First-principles data

Compound	Symmetry	Case	Method	Remark	Result
V₄Mo₃Co₂	P3̄m1, #164	at 8 GPa	DFT-r2SCAN	-	density of states within about 0.2 eV of the Fermi level 1.171 states/eV per atom
Y4AsSb3	Cmmm	-	DFT-PBEsol	-	density of states within about 0.2 eV of the Fermi level 0.148 states/eV per atom
Ca₂Pt₂Cd	Immm, #71	-	WC	-	density of states within about 0.2 eV of the Fermi level 0.409 states/eV per atom
Ag₂CuIn	P4/mmm, #123	-	DFT-r2SCAN	-	density of states within about 0.2 eV of the Fermi level 0.276 states/eV per atom; mean Fermi velocity 12.18 10⁵ m/s; shear modulus (Hill average) 26.09 GPa; Young's modulus (Hill average) 71.94 GPa; elastic constant C11 119.7 GPa; elastic constant C12 106.8 GPa
Nb₄Ta₃Mo₂	P3̄m1, #164	at 2 GPa	DFT-r2SCAN	doubtful	density of states within about 0.2 eV of the Fermi level 0.971 states/eV per atom
PuNi5	P6/mmm	-	mBEEF	-	density of states within about 0.2 eV of the Fermi level 1.891 states/eV per atom; spin polarisation near the Fermi level 46.56 %; largest spin moment on one atom 4.926 μB
YZr₃	Pmm2, #25	-	sX-LDA	doubtful: the average over energy may be far from the value at the Fermi level itself, and can even change the other way	density of states within about 0.2 eV of the Fermi level 0.723 states/eV per atom; mean Fermi velocity 3.118 10⁵ m/s
Ta₄Pt₅Zn	P4/mmm, #123	(101) surface, 5.6 Å slab	DFT-PBEsol	doubtful	density of states within about 0.2 eV of the Fermi level 0.789 states/eV per atom